Simulation summary

According to r2SCAN with HSE06's shift, arsenic-tellurium-selenium-sulfur glass (27 at.% As, 29 at.% Te, 17 at.% Se and 27 at.% S) (remark: a learned potential made the glass) has a n at 1550 nm of 3.213.
According to r2SCAN with HSE06's shift, germanium-tellurium-selenium glass (26 at.% Ge, 40 at.% Te and 34 at.% Se) (remark: a learned potential made the glass) has a n at 1550 nm of 3.153.
According to r2SCAN with HSE06's shift, amorphous Si40Sb22Te38 (remark: a learned potential made the glass) has a n at 1550 nm of 3.955.
According to r2SCAN with HSE06's shift, amorphous Si14Ge13Te61Se12 (remark: a learned potential made the glass) has a n at 1550 nm of 3.645.
At the r2SCAN with HSE06's shift level, silicon-tellurium glass (19 at.% Si and 81 at.% Te) (remark: a learned potential made the glass) shows a n at 1550 nm of 3.700.